Computed values

r²SCAN predicts that the 193Ir Mössbauer spectrum of Sr2RhIr3As4 (P-4m2) has a site-averaged isomer shift δ$_{IS}$ (rel. to Ir metal) of -0.17 mm/s.